First-principles data

Q: What does SevenNet-0 (machine-learned potential) give for TiO2 in P42/nmc?
A: The cell volume is 60.81 Å³ and the number of atoms in the cell is 6.

Q: What does r2SCAN+rVV10 give for Ge₂SiSe₆ in Ibam, no. 72?
A: The cell volume is 979.2 Å³ and the number of atoms in the cell is 36.

Task: estimate the revTPSS result for wurtzite SiGe in P63mc.
Answer: cell volume 83.43 Å³ and number of atoms in the cell 4

Task: estimate the r²SCAN result for SrAgGa₆ in P4/mmm, no. 123.
Answer: cell volume (Z = 1) 162.0 Å³ and volume per atom 20.25 Å³

Q: What does HSE06 give for HfRhSi₂ in Pmn2₁, no. 31?
A: The cell volume is 119.2 Å³ and the number of atoms in the cell is 8.

Q: What does CHGNet 0.3.0 (machine-learned potential) give for HFeS2 in Cmcm?
A: The cell volume is 222.4 Å³, the number of atoms in the cell is 16 and the volume per atom is 13.90 Å³.

Task: estimate the r2SCAN+D3(BJ) result for CdI2-type PtSe₂ (remark: doubtful: it relaxed to a cell whose proportions differ from the given one's by over 8%).
Answer: cell volume (3 atoms) 63.09 Å³ and volume per atom 21.03 Å³

Task: estimate the r²SCAN result for ThIr₂Si₂ in P4/nmm, no. 129.
Answer: cell volume (Z = 2) 173.3 Å³ and volume per atom 17.33 Å³

Task: estimate the r²SCAN result for Cu2CdO4 in Fddd.
Answer: cell volume (Z = 8) 693.8 Å³ and volume per atom 12.39 Å³

Task: estimate the PET-OMat-S+D3(BJ) (machine-learned potential) result for C₁₆H₂₂O₈ in P-1, no. 2.
Answer: cell volume (46 atoms) 423.8 Å³

Q: What does SG4 give for Zn₃InSnSe₂ in R-3m, no. 166?
A: The cell volume (hexagonal axes, 21 atoms) is 413.4 Å³ and the volume per atom is 19.69 Å³.

Q: What does HSE06 give for Ca2Cu2SiGe in P-6m2 (remark: doubtful: it relaxed to a cell whose proportions differ from the given one's by over 8%)?
A: The cell volume is 125.9 Å³ and the number of atoms in the cell is 6.

Q: What does SevenNet-0 (machine-learned potential) give for Ta₃VWCr in Imm2, no. 44?
A: The cell volume is 385.4 Å³ and the number of formula units Z is 4.

Task: estimate the r²SCAN result for Al2Cr2S5 in R-3m.
Answer: cell volume (hexagonal axes, 27 atoms) 528.7 Å³

Q: What does GGA-PBEsol give for Zr₃Ir₂RhGa₃ in P-62m, no. 189?
A: The cell volume is 150.6 Å³ and the number of atoms in the cell is 9.

Task: estimate the SevenNet-l3i5 (machine-learned potential) result for Al₆C₃SeS₂ in P31m, no. 157.
Answer: cell volume 196.4 Å³ and number of atoms in the cell 12

Task: estimate the PET-OMat-S (machine-learned potential) result for NaSb in P4/mmm, no. 123.
Answer: cell volume (2 atoms) 52.65 Å³

Q: What does r²SCAN give for MgBe₂O₃ in Cc, no. 9?
A: The cell volume is 198.7 Å³, the number of atoms in the cell is 24 and the volume per atom is 8.280 Å³.

Q: What does GGA-PBEsol give for Ti₃MoRh₂ in P4/mmm, no. 123?
A: The cell volume is 88.27 Å³, the number of atoms in the cell is 6 and the volume per atom is 14.71 Å³.

Task: estimate the MACE-MPA-0 (machine-learned potential) result for BaInAlGe2 in P3m1.
Answer: cell volume (5 atoms) 137.4 Å³

Q: What does r2SCAN+rVV10 give for NbZn in R-3m, no. 166?
A: The cell volume (hexagonal axes, Z = 30) is 930.0 Å³.

Q: What does r²SCAN give for Ce₂Ni₁₂P₇ in P-6, no. 174?
A: The cell volume is 262.3 Å³ and the number of atoms in the cell is 21.

Task: estimate the r²SCAN result for CaO₂ in C2/c, no. 15.
Answer: cell volume 147.7 Å³ and number of atoms in the cell 12

Q: What does GGA-PBEsol give for W₄Si₇Ge in Imm2, no. 44?
A: The cell volume is 325.3 Å³ and the number of formula units Z is 2.

Task: estimate the PET-OMat-S (machine-learned potential) result for Fe3Co2Ni in P4mm.
Answer: cell volume 67.56 Å³ and number of formula units Z 1

Task: estimate the r2SCAN+U result for MgNiGe2O6 in R3.
Answer: cell volume (hexagonal axes) 289.8 Å³ and number of atoms in the cell 30

Q: What does GGA-PBEsol give for Ga₂NAs in R3m, no. 160?
A: The cell volume (hexagonal axes) is 200.0 Å³ and the number of atoms in the cell is 12.

Task: estimate the HSE06 result for rock-salt CdS.
Answer: cell volume (Z = 4) 162.2 Å³ and volume per atom 20.27 Å³

Task: estimate the PET-OMAD-S (machine-learned potential) result for Cs₂Na₂Mg₄Sb₃As in I4mm, no. 107.
Answer: cell volume 773.6 Å³ and number of formula units Z 2

Q: What does MACE-MPA-0 (machine-learned potential) give for Yb₂O₂Se in P-3m1, no. 164 (remark: doubtful: it relaxed to a cell whose proportions differ from the given one's by over 8%)?
A: The cell volume is 93.80 Å³ and the number of formula units Z is 1.

Task: estimate the r²SCAN result for InGa₂P₃ in C2, no. 5.
Answer: cell volume 526.9 Å³ and number of atoms in the cell 24

Task: estimate the r²SCAN result for ordered Hg₀.₄Zn₀.₆S in R3m, no. 160.
Answer: cell volume (hexagonal axes) 659.3 Å³ and number of atoms in the cell 30